DFT results

Compound & Symmetry & Theory & Result \\
\hline
Ca$_2$AgO$_6$I & R3, #146 & GGA-PBEsol & volume of the unit cell (hexagonal axes) 432.0 Å³; number of atoms in the cell 30 \\
Cu$_2$PdSi & I$\bar{4}$m2, #119 & r²SCAN & volume of the unit cell (Z = 2) 99.92 Å³ \\
InCu & P4/nmm & GGA-PBEsol & volume of the unit cell 70.25 Å³; number of atoms in the cell 4 \\
InSb$_2$S$_4$Cl & C2/m, #12 & r2SCAN+rVV10 & volume of the unit cell 778.6 Å³; number of formula units Z 4 \\
Ac$_2$BeSiO$_6$ & Fm$\bar{3}$m, #225 & r²SCAN & volume of the unit cell 437.2 Å³; number of formula units Z 4; volume per atom 10.93 Å³ \\
Mn$_3$Ag$_5$ & P2/m, #10 & GGA-PBEsol & volume of the unit cell 125.9 Å³; number of atoms in the cell 8 \\
bcc Sc & - & r²SCAN & volume of the unit cell 50.30 Å³; number of atoms in the cell 2 \\
Ta2ZnAl & I4/mmm & r²SCAN & volume of the unit cell 129.8 Å³; number of formula units Z 2 \\